Formula; Symmetry; System; Method; Remark; Result
ilmenite magnesium metastannate; -; N_{O} defect; r2SCAN with HSE06 band edges; -; emission linewidth at 300 K for hole capture by the -1 charge state 0.64 eV
tetragonal ordered Mg0.75Cd0.125Zn0.125O; No. 123; N_{O} defect, Wyckoff 2f, x = 0, y = 0.5, z = 0; r2SCAN with HSE06 band edges; -; spectral width of the emission at T = 300 K (e⁻ capture, initial q = 0) 0.55 eV
cubic ordered Cd0.25Zn0.75Se; No. 215; Vac_{Zn} defect; r2SCAN with HSE06 band edges; -; spectral width of the emission at T = 300 K (e⁻ capture, initial q = -1) 0.36 eV
tetragonal ordered In0.75Al0.25Sb; No. 121; Vac_{In} defect, Wyckoff position 2a (0, 0, 0); r2SCAN+rVV10 with HSE06 band edges; -; emission linewidth at 300 K for hole capture by the 0 charge state 0.30 eV
monoclinic Cs3Pr2PmS6; No. 12; Zr_{Pr} defect; r2SCAN+rVV10 with HSE06 band edges; further charges may be stable; emission linewidth at 300 K for hole capture by the 0 charge state 0.34 eV
orthorhombic Cs2RbInP2; No. 72; In_{Rb} defect; r2SCAN+rVV10 with HSE06 band edges; -; spectral width of the emission at T = 300 K (e⁻ capture, initial q = +1) 0.32 eV
orthorhombic Li2O (lithium oxide); No. 62; Na_{Li} defect, multiplicity 4, Wyckoff letter c, fractional position 0.01, 0.25, 0.16; r2SCAN with HSE06 band edges; -; spectral width of the emission at T = 300 K (e⁻ capture, initial q = +1) 0.79 eV
rhombohedral ZnInGaO4 (indium gallium zinc oxide); No. 160; Ir_{In} defect; HSE06; -; emission linewidth at 300 K for hole capture by the 0 charge state 0.54 eV
sphalerite (zinc sulfide); -; As_{S} defect; DD-RSH-CAM; -; spectral width of the emission at T = 300 K (e⁻ capture, initial q = 0) 0.43 eV
tetragonal LaNbO4 (lanthanum niobate); No. 88; F_{O} defect; r2SCAN with HSE06 band edges; -; emission linewidth at 300 K for hole capture by the 0 charge state 0.66 eV
Ba2Si5N8; Pmn21; N vacancy, site 2a at 0 0.8 0.84; r2SCAN with HSE06 band edges; -; emission linewidth at 300 K for hole capture by the 0 charge state 0.61 eV
La3AgO6; P2/m; Eu on La's site, site 2n at 0.39 0.5 0.23; r2SCAN with HSE06 band edges; further charges may be stable; spectral width of the emission at T = 300 K (e⁻ capture, initial q = +1) 0.34 eV
rhombohedral NaLuS2 (sodium lutetium sulfide); No. 166; Ni_{Lu} defect; r2SCAN with HSE06 band edges; -; spectral width of the emission at T = 300 K (e⁻ capture, initial q = 0) 0.49 eV
Sc3Ga5O12; Ia-3d; Zr on Sc's site; r2SCAN with HSE06 band edges; further charges may be stable; emission linewidth at 300 K for hole capture by the 0 charge state 0.60 eV
CaMg2N2; P-3m1; Ca vacancy; r2SCAN with HSE06 band edges; further charges may be stable; spectral width of the emission at T = 300 K (e⁻ capture, initial q = -1) 0.45 eV
hexagonal LiBaAs; No. 187; Li_{i} defect; r2SCAN+rVV10 with HSE06 band edges; further charges may be stable; emission linewidth at 300 K for hole capture by the 0 charge state 0.28 eV
tetragonal ZrO2 (zirconia); No. 137; Ni_{Zr} defect; DD-RSH-CAM; -; spectral width of the emission at T = 300 K (e⁻ capture, initial q = -1) 0.80 eV
orthorhombic Sr2LaGaO5; No. 69; Mg_{La} defect; r2SCAN with HSE06 band edges; -; spectral width of the emission at T = 300 K (e⁻ capture, initial q = 0) 0.68 eV
Sr6Y2Al4O15; C2; Mg on Y's site; r2SCAN with HSE06 band edges; -; spectral width of the emission at T = 300 K (e⁻ capture, initial q = 0) 0.70 eV
Ba2Hf3O8; C2/m; K on Ba's site; r2SCAN with HSE06 band edges; -; spectral width of the emission at T = 300 K (e⁻ capture, initial q = 0) 0.72 eV
orthorhombic zirconium tungsten phosphate; -; Zr_{i} defect; r2SCAN with HSE06 band edges; further charges may be stable; emission linewidth at 300 K for hole capture by the +3 charge state 0.71 eV
ZnTe (zinc telluride); -; Te_{Zn} defect; r2SCAN+rVV10 with HSE06 band edges; -; emission linewidth at 300 K for hole capture by the -1 charge state 0.38 eV
monoclinic Ca3Ga2P4; No. 15; Vac_{P} defect, on the 8f position with (x, y, z) = (0.15, 0.09, 0.94); r2SCAN with HSE06 band edges; further charges may be stable; emission linewidth at 300 K for hole capture by the -1 charge state 0.32 eV
orthorhombic ScOCl (scandium oxychloride); No. 59; Ni_{Sc} defect; r2SCAN+rVV10 with HSE06 band edges; further charges may be stable; spectral width of the emission at T = 300 K (e⁻ capture, initial q = 0) 0.60 eV